DFT results

r²SCAN predicts that orthorhombic In8C (space group #28) has a unit cell volume of 1777 Å³ and a number of atoms in the cell of 72.